Computed values

Task: estimate the r²SCAN+rVV10 result for MoRu₂Al (Fm3̄m).
Answer: volume of the unit cell (16 atoms) 224.0 Å³ and volume per atom 14.00 Å³

Q: What does r²SCAN give for CdGe₂Sn₃Se₆ (C2/m)?
A: The volume of the unit cell (Z = 2) is 605.1 Å³.

Q: What does r²SCAN give for Ba₄La₄AlTi₇O₂₁N₃ (P1)?
A: The volume of the unit cell is 496.0 Å³, the number of formula units Z is 1 and the volume per atom is 12.40 Å³.

Task: estimate the r²SCAN result for Mg₄HfSiO₈ (C2/m).
Answer: volume of the unit cell (Z = 2) 297.1 Å³